First-principles data

TiTaRuAl intermetallic [Pmmm]
functional: GGA-PBEsol
unit cell volume (Z = 1): 60.77 Å³

CsNaTlBi intermetallic [R3m]
functional: r2SCAN+D4
unit-cell volume (hexagonal axes, Z = 3): 497.7 Å³

cesium metatitanate [Cmcm]
functional: r2SCAN+U
conventional cell volume (Z = 4): 563.0 Å³

hafnium zirconium nitride Hf5Zr4N10 [P6_3/mmc]
functional: r2SCAN meta-GGA
cell volume V: 455.2 Å³
number of formula units Z: 2

K4HBr3 [Pm-3m]
functional: GGA-PBEsol
unit cell volume (8 atoms): 267.8 Å³
volume per atom: 33.48 Å³

Ta3Pd [Cmcm]
functional: PET-OMat-S (machine-learned potential)
unit cell volume: 279.6 Å³
number of formula units Z: 4

TaNi6Ga intermetallic [P4/mmm]
functional: r2SCAN meta-GGA
unit cell volume: 92.08 Å³
number of formula units Z: 1
volume per atom: 11.51 Å³

Pt2Ni3Al5 intermetallic [P4/mmm]
functional: GGA-PBEsol
unit cell volume: 127.7 Å³
number of formula units Z: 1